DFT results

According to r²SCAN, Sr$_{2}$NiCuSb$_{2}$ in P$\bar{6}$m2 has a resistivity rise at 300 K of 0.35 % per K, a resistivity at 77 K of 4.3 μΩ cm, a resistivity of 8nm wire along best of three axes at 300 K of 29 μΩ cm, a current weighted mean free path at 300 K of 11 nm, a Drude lifetime at 300 K of 21 fs and an electronic thermal conductivity by Wiedemann Franz at 300 K of 30 W/(m K).
At the r2SCAN+D3(BJ) level, AuPS2 in Cm (+2.4% uniaxial strain along [001]) shows a calculated band gap of 0.55 eV.
At the r2SCAN with HSE06 band edges level, a P antisite on the Si site in pseudocubic Si$_{3}$P$_{4}$ in P$\bar{4}$3m (at the defect's most favorable μ limit) (remark: further charges may be stable) shows a formation energy with Fermi level in mid gap of 0.69 eV.
At the r²SCAN level, MgCo$_{2}$Sn$_{2}$ in Pmmn shows an elastic constant (C11) of 170 GPa, an elastic constant (C12) of 35.4 GPa, an elastic constant (C13) of 61.3 GPa, an elastic constant (C22) of 161 GPa, an elastic constant (C23) of 30.5 GPa and an elastic constant (C33) of 149 GPa.